* K2CoMn2S4 (space group C222): PBE volume of the unit cell (18 atoms) 398.3 Å³
* SnZnMn₆N₂ (space group P4/mmm): MS1 (remark: doubtful) volume of the unit cell (10 atoms) 125.2 Å³, volume per atom 12.52 Å³
* Al₅ScN₆ (space group P31m): PBEsol volume of the unit cell (Z = 1) 132.0 Å³
* ZnAg₂GeTe₄ (space group I4̄): r2SCAN volume of the unit cell (16 atoms) 488.3 Å³
* KInTe₂O₆ (space group Pnma): r2SCAN0 volume of the unit cell (40 atoms) 641.6 Å³
* AcLi₂CsSb₂ (space group P3̄m1): r2SCAN+rVV10 volume of the unit cell (6 atoms) 200.1 Å³, volume per atom 33.35 Å³
* cubic lutetium dihydride: PBEsol volume of the unit cell 122.3 Å³, number of formula units Z 4
* MoNaN₃ (space group Pm3̄m): PET-MAD-S 1.6 (machine-learned potential) volume of the unit cell (Z = 1) 61.29 Å³
* Mg3Hf3Ir3InGa2 (space group Imm2): r2SCAN volume of the unit cell (Z = 2) 400.4 Å³, volume per atom 16.68 Å³
* Al₃InSb₂As₂ (space group P1): PET-OMat-S (machine-learned potential) volume of the unit cell (16 atoms) 450.7 Å³, volume per atom 28.17 Å³
* Pd₄La₂AsP₃ (space group Amm2): LDA volume of the unit cell 345.6 Å³, number of atoms in the cell 20
* Y₂TeO₆ (space group P321): HSE06 volume of the unit cell (27 atoms) 367.7 Å³, volume per atom 13.62 Å³
* antimony(V) oxide (space group Cmcm): CHGNet 0.3.0+D3(BJ) (machine-learned potential) volume of the unit cell 389.1 Å³, number of formula units Z 4
* Bi₂SrO₆ (space group P3̄1m): LAK volume of the unit cell 146.6 Å³, number of formula units Z 1, volume per atom 16.29 Å³
* Hg₂Ag₄SiGeS₂Te₆ (space group Cm): PET-OMat-S (machine-learned potential) volume of the unit cell 983.5 Å³, number of atoms in the cell 32, volume per atom 30.73 Å³
* InB₃P₂Sb₂ (space group R3m): PBE volume of the unit cell (hexagonal axes, 24 atoms) 443.4 Å³
* RuIrW₂ (space group Cmmm): PET-OMAD-S (machine-learned potential) volume of the unit cell (8 atoms) 117.1 Å³
* orthorhombic tridymite (SiO2) (space group C2221): PBEsol volume of the unit cell 370.1 Å³, number of formula units Z 8
* Ni3Cu (space group Pmmn): MACE-MPA-0 (machine-learned potential) volume of the unit cell (8 atoms) 89.42 Å³
* Mn2IrB5 (space group P-3m1): r2SCAN volume of the unit cell (16 atoms) 134.2 Å³, volume per atom 8.390 Å³
* In2BiSb (space group P-4m2): r2SCAN volume of the unit cell 147.4 Å³, number of formula units Z 1
* MgAs₂ (space group P2₁/m): r2SCAN volume of the unit cell 131.4 Å³, number of formula units Z 2
* cubic Laves phase Ir₂Gd: B3LYP volume of the unit cell (Z = 8) 449.3 Å³, volume per atom 18.72 Å³
* Sc₃In₅BAl₃N₁₂ (space group P31m): LDA volume of the unit cell 301.7 Å³, number of formula units Z 1
* Hf2Ta6N9 (space group Amm2): r2SCAN volume of the unit cell (Z = 2) 416.8 Å³
* h-BN-type zinc oxide (space group P6₃/mmc): LDA volume of the unit cell (Z = 2) 43.52 Å³, volume per atom 10.88 Å³
* selenium (space group P3₂21): rev-vdW-DF2 volume of the unit cell 247.7 Å³, number of atoms in the cell 9
* La₂AsTe (space group P4/mmm): r2SCAN+rVV10 volume of the unit cell 126.2 Å³, number of atoms in the cell 4
* CdAsCl (space group P2₁/m): r2SCAN+rVV10 volume of the unit cell 147.5 Å³, number of atoms in the cell 6
* carbon (space group R3̄): non-SCC DFTB+LJ (tight binding) volume of the unit cell (hexagonal axes) 141.0 Å³, number of atoms in the cell 24, volume per atom 5.874 Å³
* Rb₂BrCl (space group P4/mmm): PBE volume of the unit cell 162.0 Å³, number of formula units Z 1
* CuLa₂KTe₄ (space group P2/m): r2SCAN volume of the unit cell 561.1 Å³, number of atoms in the cell 16